Calculated properties

orthorhombic CsAgCl2 (space group Cmcm, no. 63)
functional: r²SCAN+rVV10
valence-band separation E_v1 − E_v2: 0.00 eV

BaYCuSe3 (space group Cmcm), Cu vacancy, in the growth that favours it most
functional: r²SCAN+rVV10 with HSE06 band edges
E_form (E_F at midgap): -0.12 eV

PdAuO2 (space group P63/mmc), Ga substituting for Au, 1 in 8
functional: r2SCAN meta-GGA
substitution energy: -1.09 eV

monoclinic TbMoO4F (space group P21/c, no. 14)
functional: r2SCAN meta-GGA
stiffness coefficient c44: 35.6 GPa
stiffness coefficient c55: 42.4 GPa
stiffness coefficient c66: 38.9 GPa
stiffness coefficient c15: -3.1 GPa
stiffness coefficient c25: 4.1 GPa
stiffness coefficient c35: -12.8 GPa

orthorhombic YCu3Zn2 (space group Cmmm, no. 65)
functional: r2SCAN meta-GGA
number of electrons in occupied 4d states per Y atom: 2.5
DOS-weighted average of E − E_F over occupied Y 4d states: -2.29 eV
number of electrons in occupied 3d states per Cu atom: 9.8
DOS-weighted average of E − E_F over occupied Cu 3d states: -3.22 eV
number of electrons in occupied 3d states per Zn atom: 10
DOS-weighted average of E − E_F over occupied Zn 3d states: -7.47 eV

ScZn12/6H-SiC(0001)
functional: r²SCAN with HSE06 band edges
remark: this method failed its lab check
n-type barrier height: 1.34 eV
p-type barrier height: 1.57 eV

LiCd2GaSe4 (space group I-4)
functional: r²SCAN+rVV10 shifted to the HSE06 gap
calculated onset energy in excess of the band gap E_g: 0.03 eV
photon energy hν at the 10 per micron onset of direct absorption: 3.41 eV
direct absorption coefficient at 589 nm: 0.00 per μm
η_max of an ideal 0.5 μm thick solar cell (direct transitions only): 15.6 %

trigonal Ag3ZnAl6 (space group P-3m1, no. 164)
functional: r2SCAN meta-GGA
bare Drude plasma energy: 6.78 eV
lowest unscreened intraband plasma energy over electric-field directions: 6.26 eV
lowest plasmon energy: 12.56 eV
localized surface plasmon resonance quality factor −ε_1/ε_2 at 633 nm: 1.3
solar absorptance of an opaque sample: 17 %
visible light transmittance of a 10 nm film: 12 %